[r2SCAN+rVV10] rock-salt SSr in Fm3̄m, self-trapped hole polaron (remark: no self-trapped carrier was found): trapping energy = 0.00 eV
[DFT-r2SCAN] orthorhombic Al₂Mo₃O₁₂, electron trapped by its own lattice distortion: trapping energy = 0.88 eV, level below conduction band = 2.09 eV, distortion energy = 1.21 eV, hopping barrier = 0.29 eV
[DFT-r2SCAN] Bi₆O₁₈TeTi₃ in P1, self-trapped hole polaron: trapping energy = 0.45 eV, level above valence band = 1.13 eV, distortion energy = 0.68 eV, hopping barrier = 0.19 eV
[DFT-r2SCAN] neodymium sulfide (Nd₁₀S₁₉) in P4₂/n, self-trapped hole polaron: trapping energy = 0.13 eV, level above valence band = 0.59 eV, distortion energy = 0.46 eV
[r2SCAN+rVV10] magnesium cadmium telluride (MgCd₄Te₅) in I4̄m2, self-trapped hole polaron (remark: no self-trapped carrier was found): trapping energy = 0.00 eV
[DFT-r2SCAN] scheelite-type CaO₄Se, electron trapped by its own lattice distortion: trapping energy = 1.21 eV, level below conduction band = 3.43 eV, distortion energy = 2.22 eV, hopping barrier = 0.81 eV
[DFT-r2SCAN] stetindite (CeO₄Si), electron trapped by its own lattice distortion: trapping energy = 0.44 eV, level below conduction band = 0.95 eV, distortion energy = 0.51 eV, hopping barrier = 0.12 eV
[DFT-r2SCAN] Sr3B6O11F2 in P21, self-trapped hole: trapping energy = 1.10 eV, level above valence band = 2.71 eV, distortion energy = 1.61 eV
[DFT-r2SCAN] AgNO₃ in R3c, self-trapped hole polaron: trapping energy = 0.73 eV, level above valence band = 1.65 eV, distortion energy = 0.92 eV, hopping barrier = 0.19 eV
[DFT-r2SCAN] tetragonal HfO₃Sr, electron trapped by its own lattice distortion (remark: The perfect crystal gains by a distortion that a defect or a carrier set off in another calculation, so it is probably unstable at 0 K, and these numbers are for the undistorted form; no self-trapped carrier was found): trapping energy = 0.00 eV
[r2SCAN+rVV10] radium strontium selenide (Ra₂SrSe₃) in P3̄m1, electron trapped by its own lattice distortion (remark: no self-trapped carrier was found): trapping energy = 0.00 eV
[r2SCAN+rVV10] cesium potassium zirconium sulfide (CsKZrS₃) in C2/c, electron trapped by its own lattice distortion: trapping energy = 0.32 eV, level below conduction band = 0.90 eV, distortion energy = 0.58 eV, hopping barrier = 0.04 eV
[r2SCAN+rVV10] Cu(C4H4N2)(SCN) in P21, self-trapped electron: trapping energy = 0.25 eV, level below conduction band = 0.60 eV, distortion energy = 0.35 eV
[r2SCAN+rVV10] CsSe₃Te in P2₁/c, self-trapped hole polaron (remark: no self-trapped carrier was found): trapping energy = 0.00 eV
[r2SCAN+rVV10] 2H-SnS2 in P-3m1, self-trapped electron (remark: no self-trapped carrier was found): trapping energy = 0.00 eV
[DFT-r2SCAN] Ba3Hf2O7 in I4/mmm, self-trapped hole: trapping energy = 0.48 eV, level above valence band = 1.46 eV, distortion energy = 0.98 eV, hopping barrier = 0.06 eV
[DFT-r2SCAN] silver magnesium vanadium oxide (AgMgVO₄) in Pnma, self-trapped hole polaron: trapping energy = 0.46 eV, level above valence band = 1.16 eV, distortion energy = 0.70 eV, hopping barrier = 0.13 eV
[DFT-r2SCAN] thallium mercury gallium fluoride (TlHgGaF₆) in P312, electron trapped by its own lattice distortion: trapping energy = 1.05 eV, level below conduction band = 2.69 eV, distortion energy = 1.64 eV
[r2SCAN+rVV10] niobium sulfide (Nb₂S₉) in P1̄, electron trapped by its own lattice distortion: trapping energy = 0.58 eV, level below conduction band = 1.17 eV, distortion energy = 0.59 eV, hopping barrier = 0.36 eV
[DFT-r2SCAN] K2NiF4-type Ca2SiO4 in I4/mmm, self-trapped electron (remark: no self-trapped carrier was found): trapping energy = 0.00 eV
[DFT-r2SCAN] ScInO3 in R-3, self-trapped hole: trapping energy = 0.43 eV, level above valence band = 1.32 eV, distortion energy = 0.89 eV, hopping barrier = 0.14 eV